Computed values

We ran DFT-HSE06 on CaYPt2 (space group P4/mmm, #123) and found that its V/N is 21 Å³/atom. We ran rev-vdW-DF2 on Ge3SSe5 (space group P31m, #157) and found that its bulk elastic modulus is 35 GPa.